AuAlN2 (space group R3m); PET-MAD-S 1.6 (machine-learned potential); unit cell volume (hexagonal axes): 149.5 Å³; number of formula units Z: 3
Ba2Cu3O4Br2 (space group C2/m); r2SCAN+rVV10; unit cell volume (22 atoms): 486.6 Å³
CrOCl (chromium(III) oxide chloride) (space group Pmmn); LAK; unit cell volume: 97.50 Å³; number of formula units Z: 2
BiSF (space group P3m1); r2SCAN+D3(BJ); unit cell volume: 60.30 Å³; number of formula units Z: 1
VO (vanadium(II) oxide) (space group R-3m); HSE06; unit cell volume (hexagonal axes, Z = 9): 178.6 Å³; volume per atom: 9.920 Å³
Al8PAs7 (space group R3m); r2SCAN; unit cell volume (hexagonal axes): 1084 Å³; number of formula units Z: 3
InZn2LaMg (space group I-4m2); TM (remark: doubtful: the cell isn't fully relaxed); unit cell volume: 218.5 Å³; number of atoms in the cell: 10
KLi2AsO4 (space group I-42m); r2SCAN; unit cell volume (16 atoms): 197.9 Å³; volume per atom: 12.37 Å³
In2NP (space group P-6m2); rev-vdW-DF2; unit cell volume (4 atoms): 86.01 Å³; volume per atom: 21.50 Å³
MnBaPSb (space group I4/mmm); PBEsol; unit cell volume (Z = 4): 398.2 Å³
BeTi (space group Pm-3m); r2SCAN; unit cell volume (2 atoms): 25.10 Å³; volume per atom: 12.55 Å³
Al2Ca2Se5 (space group P-3m1); SevenNet-l3i5+D3(BJ) (machine-learned potential); unit cell volume: 229.4 Å³; number of formula units Z: 1
AlIn2As2Sb (space group P3m1); PET-OMat-S (machine-learned potential); unit cell volume: 177.8 Å³; number of atoms in the cell: 6; volume per atom: 29.63 Å³
TaCoRuRh (space group Pmmm); r2SCAN; unit cell volume (Z = 1): 55.40 Å³
CdBa2SeO6 (space group Fm-3m); LDA; unit cell volume: 536.4 Å³; number of atoms in the cell: 40
BeCoSc (space group Cmcm); r2SCAN; unit cell volume (Z = 8): 313.9 Å³
Sn3Cd4PbLi8Te16 (space group P-4m2); r2SCAN+rVV10; unit cell volume: 1039 Å³; number of atoms in the cell: 32; volume per atom: 32.46 Å³
Ca(SCN)2 (calcium thiocyanate) (space group Immm); r2SCAN+rVV10; unit cell volume: 258.7 Å³; number of atoms in the cell: 14
IrB (space group Cmcm); r2SCAN; unit cell volume (Z = 4): 82.64 Å³; volume per atom: 10.33 Å³
Ge2SiSe3 (space group P21/m); r2SCAN+rVV10; unit cell volume (Z = 2): 307.9 Å³; volume per atom: 25.66 Å³
CdAsP (space group P4122); r2SCAN; unit cell volume (Z = 4): 286.8 Å³
D03 SnNi3; r2SCAN; unit cell volume (Z = 4): 201.6 Å³
Zr2CS (space group R-3m); r2SCAN; unit cell volume (hexagonal axes, 12 atoms): 187.8 Å³
GaCu2Zr (space group P63/mmc); PBEsol; unit cell volume (8 atoms): 118.8 Å³; volume per atom: 14.85 Å³
cubic perovskite cesium trifluorozincate; r2SCAN; unit cell volume (Z = 1): 74.98 Å³
hcp Zn (space group P63/mmc); MACE-MPA-0 (machine-learned potential); unit cell volume (2 atoms): 30.37 Å³
LaOBr (lanthanum oxide bromide) (space group R-3m); r2SCAN+rVV10; unit cell volume (hexagonal axes, 18 atoms): 437.6 Å³
Mg2SO (space group P4/mmm); PET-OMat-S (machine-learned potential); unit cell volume: 56.50 Å³; number of formula units Z: 1
Pd5YTe (space group P4/mmm); r2SCAN; unit cell volume: 128.2 Å³; number of formula units Z: 1
PbIn2CdAs4 (space group I-42m); r2SCAN; unit cell volume: 467.9 Å³; number of formula units Z: 2; volume per atom: 29.25 Å³
Ni8Pt2FeMn (space group C2/m); HSE06; unit cell volume (Z = 2): 296.3 Å³
HfZrIr2As2 (space group P-4m2); HSE06; unit cell volume: 112.9 Å³; number of formula units Z: 1